Calculated properties

r²SCAN run on orthorhombic Ca2RuIrGe2 (Ibam, orthorhombic) finished: worst-axis ρ_0λ = 42.6 ×10⁻¹⁶ Ω m²
r2SCAN+rVV10 run on InGeBr3 (Cmcm) finished: minimum germanium–bromine bond distance d_min = 2.78 angstrom, minimum indium–bromine bond distance d_min = 3.24 angstrom
r2SCAN+U shifted to the HSE06 gap run on monoclinic KFeCr2O8 (C2/m, monoclinic) finished: direct absorption edge (α = 1 μm⁻¹) = 3.33 eV, calculated onset–gap separation (E_onset − E_gap) = 0.18 eV, direct absorption edge (α = 10 μm⁻¹) = 3.43 eV, direct-transition absorption coefficient α(589 nm) = 0.00 per μm, limiting efficiency of a 0.5-micrometre-thick solar cell based on the direct absorption spectrum = 2.3 %
r2SCAN with HSE06 band edges run on orthorhombic CaGaO(BO3) (Ccc2, orthorhombic), N replacing O (NO), crystallographic site 8d, x/a = 0.2, y/b = 0.36, z/c = 0.32 finished: 0–0 transition energy for electron capture starting from charge state 0 = 2.94 eV, d_FC (electron capture, initial charge state 0) = 1.24 eV, avg. phonon energy (e⁻ capture at q = 0) = 91 meV, lower limit on the Huang–Rhys factor for electron capture by a center of charge 0 = 13.6, emission maximum assuming radiative electron capture by a center of charge 0 = 1.69 eV
r2SCAN+U run on tetragonal FeV2O4 (I41/a, tetragonal) finished: elastic constant C11 = 273 GPa, elastic constant C12 = 119 GPa, elastic constant C13 = 154 GPa, elastic constant C33 = 251 GPa, elastic constant C44 = 72.1 GPa, elastic constant C66 = 32.5 GPa
r²SCAN run on Cr2Pt9Ga (P4/mmm) finished: Fermi-level DOS projected onto Cr 3d orbitals (per eV per Cr atom) = 1.49, Fermi-level DOS projected onto Pt 5d orbitals (per eV per Pt atom) = 1.00, Fermi-level DOS projected onto Ga 4s orbitals (per eV per Ga atom) = 0.043, Fermi-level DOS projected onto Ga 4p orbitals (per eV per Ga atom) = 0.075
r²SCAN run on tetragonal ZrPd4Au3 (I4/mmm, tetragonal) finished: minimum palladium–gold bond distance d_min = 2.80 angstrom, minimum zirconium–palladium bond distance d_min = 2.80 angstrom
r²SCAN run on Sr2CaPt7Al2 (R-3m) finished: unscreened intraband plasma energy = 3.23 eV, smallest principal value of unscreened ħω_p = 2.85 eV, negative of the ratio of the real to the imaginary part of the permittivity at 633 nm = 0.27, absorptance averaged over the solar spectrum in the opaque limit = 38 %, daylight transmission at 10 nm thickness = 25 %, width of the photon-energy range with hyperbolic dispersion = 0.00 eV
r²SCAN run on orthorhombic PbH3Br (Cmc21, orthorhombic) finished: hole effective mass m_h* harmonically averaged over directions = 1.299 m_0
r²SCAN run on monoclinic Cu3PSe3S (Cm, monoclinic) (remark: signs depend on the cell's orientation) finished: e11 coefficient = -0.10 C/m2, e12 coefficient = -0.02 C/m2, e13 coefficient = 0.02 C/m2, e15 coefficient = -0.02 C/m2, e24 coefficient = 0.12 C/m2, e26 coefficient = 0.02 C/m2
r²SCAN run on GdNiGa4 (Cmcm) finished: density of electronic states at ε_F = 0.31 per eV per atom
PET-MAD-S 1.6 (machine-learned potential) run on GeSnO4 (C2) finished: volume per atom = 18.7 Å³ per atom
r²SCAN run on tetragonal Ag2ZnAl (P4/mmm, tetragonal) finished: bulk modulus B_0 = 112 GPa
r²SCAN run on monoclinic MnNi2PdPt (P21/m, monoclinic) finished: Mn spin moment magnitude (with SOC) = 3.86 Bohr magnetons, Ni spin moment magnitude (with SOC) = 0.84 Bohr magnetons, Pd spin moment magnitude (with SOC) = 0.24 Bohr magnetons, Pt spin moment magnitude (with SOC) = 0.29 Bohr magnetons, net spin moment μ_S from a spin-orbit calculation = 5.98 μB per formula unit
r2SCAN+rVV10 run on triclinic C2H6PONSCl2 (P-1, triclinic) finished: net magnetization = 0.00 Bohr magnetons per atom
GGA-PBEsol run on monoclinic Cs2RbBi2NbV2O12 (C2/c, monoclinic), (31-2) facet finished: surface energy γ = 0.37 J m-2